Computed values

## delta-tungsten mononitride (P-6m2, No. 187), -1% biaxial strain in the (10-10) plane
r2SCAN results
lattice constant c: 2.865 Å
density: 16.35 g/cc
average nearest-neighbor distance ⟨dNN⟩: 2.176 Å
minimum first-shell coordination distance d_min of W: 2.176 Å
largest W–ligand distance in the first coordination shell: 2.187 Å
out-of-plane strain normal to (10-10): 0.696 %
experimental value: unstrained WN (delta, hexagonal, P-6m2): a = 2.893, c = 2.826 Å; unstrained WN (hexagonal, P-6m2): density = 15940 kg/m³, or 15.94 g/cm³

## monoclinic dimanganese trisulfate (Mn2(SO4)3) (P21/c, No. 14)
r2SCAN+U results
effective density of states in the valence band at 300 K: 1.1e+20 cm⁻³
splitting between the top valence band and the next same-spin band: 0.00 eV
energy distance to the opposite-spin VBM: 0.65 eV

## tetragonal Cu4 Mg1 Mn1 Zn2 (P4/mmm, No. 123)
r2SCAN results
volume scaling exponent of the magnetic moment: 0.30
bulk modulus −V(∂P/∂V): 110 GPa

## trigonal C6 Mo3 Si2 Ti1 (P3m1, No. 156), +0.75% uniaxial strain along [0001]
LDA results
theoretical band gap Eg: 0.0 eV

## tetragonal Ba2 Ga7 Ni1 (P-4m2, No. 115)
r2SCAN results
shortest Ga–Ga distance: 2.55 Å
closest Ni–Ga contact distance: 2.55 Å
closest Ba–Ga contact distance: 3.42 Å

## triclinic Cl2 I1 In1 Sn1 (P1, No. 1)
r2SCAN+rVV10 results
main component Vzz of the EFG tensor at I: 30.8 ×10²¹ V/m²
η of the EFG at I: 0.33
magnitude of CQ(I): 512 MHz
max. NQR freq. (I): 151 MHz

## Cs5AgO2Se (P4/mmm)
r2SCAN+rVV10 results
B0: 23 GPa

## orthorhombic Fe1 Mn2 Sn1 (Imm2, No. 44)
r2SCAN results
remark: metallic, and in good metals electrons carry most of the heat
bulk modulus divided by modulus of rigidity: 2.08
longitudinal sound velocity: 4.45 km/s
transverse wave speed cT: 2.41 km/s
mean sound velocity vm: 2.69 km/s
θ_Debye: 322 K
minimum lattice thermal conductivity: 0.83 W/m·K